Q: What does DFT-HSE06 give for hydrogen at an interstitial site in Cu2MgSiSe2S2 [Fmm2]?
A: The charge-state transition level (+/-) referenced to the VBM is 1.02 eV and the charge-state transition level (+/-) under the CBM is 1.39 eV.

Q: What does DFT-r2SCAN give for Ba5P [P4/mmm]?
A: The number of electrons in occupied 5p states per Ba atom is 6.0, the occupied Ba 5p band center relative to the Fermi level is -14.59 eV, the number of electrons in occupied 3p states per P atom is 4.9 and the occupied P 3p band center relative to the Fermi level is -1.76 eV.